Fe2CoNi5 (space group Pmmm, No. 47), +1.2% uniaxial strain along [001] | PET-OMat-S (machine-learned potential) | energy relative to the unstrained structure 0.672 meV per atom | σ (uniaxial, tension positive) 1.662 GPa